Computed values

Compound, Space group, Case, Theory, Remark, Result, expt.
holmium nickel antimonide (Ho₅Ni₂Sb), I4/mcm, -, r²SCAN, -, plasma energy ħω_p 2.12 eV; Fermi velocity v_F (rms) 2.29 ×10⁵ m/s; product of electrical resistivity ρ and carrier mean free path λ 27.4 ×10⁻¹⁶ Ω m²; lowest free-carrier plasma energy 2.06 eV; ħω_p (max) 2.23 eV; resistivity × MFP along the best axis 26.4 ×10⁻¹⁶ Ω m², -
Ni-Rh-Zn compound Ni₅RhZn₆, Cmmm, -, r²SCAN, -, V_zz at the Rh nucleus -1.66 ×10²¹ V/m²; η_Q(Rh) 0.78, -
cesium rubidium vanadium bromide (CsRbV₂Br₈), R-3, -, r²SCAN+U+rVV10, -, "electron effective mass m_n* (density of states) 6.9 mₑ; CB effective density of states at 300 K 4.5e+20 per cm³; energy offset of the next same-spin conduction band 0.01 eV; energy separation to the opposite-spin conduction band minimum 0.96 eV; hole effective mass 8.2 mₑ; m*_DOS,h 7.8 mₑ", -
Sn₂AsTe, R-3m, -, LDA, -, formation energy -0.12 eV per atom, -
zinc gallium aluminum selenide (ZnGaAlSe₄), I-4, -, r²SCAN, -, mean phonon frequency ⟨ω⟩ for Zn atoms 143 cm⁻¹; mean phonon frequency ⟨ω⟩ for Ga atoms 178 cm⁻¹; mean phonon frequency ⟨ω⟩ for Al atoms 313 cm⁻¹; mean phonon frequency ⟨ω⟩ for Se atoms 153 cm⁻¹, -
chromium tin ruthenium oxide (CrSnRuO₆), P4₂nm, at 300 K, r²SCAN+U, -, phonon thermal conductivity 23 W/m-K; isotopically pure κ_ph 24 W/m-K; lattice thermal conductivity of a polycrystal with 100 nm grains 11 W/m-K; phonon thermal diffusivity 8.4 mm²/s; constant-volume heat capacity 2.79 MJ/(m³ K); anharmonic phonon linewidth as a percentage of phonon frequency (weighted by heat capacity) 0.88, -
C₂₆H₂₆Br₂N₄O₂, P-1, -, r²SCAN+rVV10, -, magnitude of the Br quadrupole coupling constant 539 MHz; highest pure quadrupole resonance frequency of bromine 271 MHz, -
yttrium silver palladium oxide (YAgPd₆O₈), Pm-3, -, r²SCAN, -, real part of the relative permittivity at 633 nm 2.4; imaginary part of the dielectric function at 633 nm 11, -
AgCuGeSe3, Cc, "Ge on Cu's site, in the growth that favours it most", r²SCAN with HSE06 band edges, further charges may be stable, defect formation energy at the valence band maximum (q = +1) 0.77 eV; defect formation energy at the valence band maximum (q = 0) 1.22 eV, -
zirconium molybdenum gallium carbide (Zr₄Mo₂Ga₃C₃), C2/c, -, r²SCAN, -, plasma energy ħω_p 2.40 eV; Fermi velocity v_F (rms) 3.32 ×10⁵ m/s; product of electrical resistivity ρ and carrier mean free path λ 29.9 ×10⁻¹⁶ Ω m²; lowest free-carrier plasma energy 1.79 eV; ħω_p (max) 2.91 eV; resistivity × MFP along the best axis 21.3 ×10⁻¹⁶ Ω m², -
thorium protactinium plutonium phosphide (ThPa₂Pu₃P₆), C2/m, -, r²SCAN, -, atomic volume 23.3 Å3/atom, -
CsTl(SeO₄)₂, R-3, -, r²SCAN, -, "electron effective mass m_n* (density of states) 0.74 mₑ; CB effective density of states at 300 K 1.6e+19 per cm³; energy offset of the second conduction band from the first 2.39 eV; hole effective mass 5.4 mₑ; m*_DOS,h 8.2 mₑ; VB effective density of states at 300 K 5.9e+20 per cm³", -
Sc₃Se₂S, Immm, "(100) face, 3.7 Å film", LDA, -, N(E) within ~0.2 eV of E_F 0.798 states/eV per atom, -
Ti₆BSb₂, P-62m, -, PET-OMat-S (machine-learned potential), -, formation energy -0.52 eV per atom, -
Ca₁₅Pd(O₂)₁₆, I4/mmm, -, r²SCAN, -, density 3.50 g cm⁻³; formation energy with respect to competing phases 158 meV per atom; energy of cohesion 4.54 eV per atom, -
barium tin oxide (BaSn₂O₃), C2/c, "N atom occupying an O lattice site (NO), site 4e at 0 0.63 0.25, in the growth that favours it most", r²SCAN with HSE06 band edges, further charges may be stable, formation energy with the Fermi level at midgap 1.77 eV, -
La₂MgGeO₆, R-3, CB electrons, r²SCAN+SOC, -, thermoelectric power at 900 K and a carrier density of 1e+18 cm⁻³ -799 uV/K; thermoelectric power at 900 K and a carrier density of 1e+19 cm⁻³ -601 uV/K; thermoelectric power at 900 K and a carrier density of 1e+20 cm⁻³ -403 uV/K; thermoelectric power at 900 K and a carrier density of 1e+21 cm⁻³ -211 uV/K, -
Al2GeO5, C2/c, temperature: 300, Boltzmann equation in r²SCAN, -, "directionally averaged lattice thermal conductivity κ_L at 300 K from the r2SCAN phonon BTE 15.59 W/m-K; lattice thermal conductivity along the least conductive direction at 300 K (r2SCAN) 14.3 W/m-K; κ_L anisotropy (max/min) at 300 K from the r²SCAN phonon BTE 1.22; mean relative phonon linewidth at 300 K (BTE, r2SCAN) 1.10 %; proportion of κ_L due to wave-like phonon tunnelling at 300 K (Boltzmann equation, r2SCAN) 3.71 %", -
Ta-Rh-Pt compound Ta₄RhPt₃, C2/m, -, r²SCAN, -, average partial charge on tantalum by Bader partitioning 1.15 e; average partial charge on rhodium by Bader partitioning -0.82 e; average partial charge on platinum by Bader partitioning -1.26 e, -
C₉H₁₇B₉FeO₂, P-1, -, r²SCAN+rVV10, -, m_e* at 13° from the (010) plane normal 7.0 mₑ; electron effective mass at 6° from the a axis 16 mₑ; electron mass 12° off the ab-plane normal 43 mₑ, -
PtPb, P63/mmc, -, r²SCAN, -, a-axis lattice constant 4.320 angstrom; lattice parameter c 5.522 angstrom, a = 4.26 Å (NiAs type)
BiFeO₃ (BFO), Pm, -, r²SCAN+U, elastically unstable, second-order elastic constant C44 2.1 GPa; second-order elastic constant C55 48.5 GPa; second-order elastic constant C66 85.5 GPa; second-order elastic constant C15 29.5 GPa; second-order elastic constant C25 9.2 GPa; second-order elastic constant C35 25.8 GPa, -
barium magnesium iridium oxide (Ba₃MgIrO₆), R-3c, -, r²SCAN, -, valence band edge splitting ΔE_v between spin channels 0.21 eV; spin splitting between the conduction band edges 2.68 eV, -
samarium oxide fluoride, R-3m, Mg substitutional on Sm, r²SCAN with HSE06 band edges, further charges may be stable, FWHM at 300 K of the luminescence from electron capture by a centre of charge 0 0.78 eV, -
C₅H₇N₂O₃PZn, P2₁/c, -, HSE06, -, theoretical band gap 4.03 eV, -
Na₂Y₃(TeO₃)₄Cl₃, C2/c, -, HSE06, -, theoretical band gap 4.69 eV, -
Ni-Ir-Sn compound NiIrSn₂, Pmma, -, r²SCAN, -, V_zz at the Ni nucleus -2.54 ×10²¹ V/m²; η_Q(Ni) 0.08; magnitude of the Ni quadrupole coupling constant 9.94 MHz; highest pure quadrupole resonance frequency of nickel 4.97 MHz, -
ordered SrTe₀.₈S₀.₂, I4/mmm, -, r²SCAN+rVV10, -, "hole eff. mass (ab plane) 0.47 mₑ; m*_h,∥c 3.8 mₑ", -
HfPt₄Se₇Te₃, P3m1, -, OFR2, -, N(E) within ~0.4 eV of E_F 0.281 states/eV per atom, -
AgGaSeS, Cc, p-type carriers, r²SCAN+SOC, -, thermoelectric power at 300 K and a carrier density of 1e+18 cm⁻³ 479 uV/K; thermoelectric power at 300 K and a carrier density of 1e+19 cm⁻³ 290 uV/K; thermoelectric power at 300 K and a carrier density of 1e+20 cm⁻³ 147 uV/K; thermoelectric power at 300 K and a carrier density of 1e+21 cm⁻³ 78 uV/K, -
ZnIn3AsTe4, P1, -, r²SCANh, -, theoretical band gap 1.49 eV, -
RbFeSiO₄, P2₁, -, r²SCAN+U+rVV10, -, shear modulus 22 GPa; elastic modulus 55 GPa, -